Computed values

SnCr₂O₅ [R-3m, #166] by r2SCAN+U+rVV10 -> formation energy -1.95 eV/atom
PdRuHf₂ [Fm-3m, #225] by vdW-DF (remark: doubtful: it includes the strain energy of another functional's geometry) -> formation energy -0.65 eV/atom
Sc2ZrTiN4 [P2/m] by r²SCAN -> formation energy -2.06 eV/atom
Ga₆AgY [P4/mmm, #123] by r²SCAN -> formation energy -0.25 eV/atom
AuNiMg₂ [Fm-3m, #225] by HSE (remark: doubtful: it includes the strain energy of another functional's geometry) -> formation energy -0.37 eV/atom
mercury indium sulfide (HgIn₂S₄) [Fd-3m, #227] by r2SCANh -> formation energy -0.67 eV/atom
Cs2RbAuF6 [Fm-3m] by r²SCAN -> formation energy -2.28 eV/atom
Rh2Pt2Zn [C2/m] by r²SCAN -> formation energy -0.23 eV/atom
Ca₅Ge₄ [Pnma, #62] by r²SCAN -> formation energy -0.71 eV/atom
WNi9Al2 [P4/mmm] by r²SCAN -> formation energy -0.32 eV/atom
GaScNa₂Cs₄F₁₂ [R-3m, #166] by r²SCAN -> formation energy -3.33 eV/atom
CrAl6 [Cmcm] by r²SCAN -> formation energy -0.04 eV/atom